Computed values

* Ba2MnZrS5 (barium manganese zirconium sulfide) (#36): r2SCAN+rVV10 splitting between the top valence band and the next same-spin band 0.00 eV
* Y6Co2Pd (Immm): r2SCAN ρλ product along the least favorable axis 45.6 ×10⁻¹⁶ Ω m², current spin polarisation P -6 %
* Ti-Ag compound Ti2Ag (#139), +2% [100] uniaxial strain: GAM lowest zone-center optical phonon frequency (negative if imaginary) 137.1 cm⁻¹
* Mg3SeS2 (Cmcm): PET-OMAD-S (machine-learned potential) formation enthalpy -1.39 eV/atom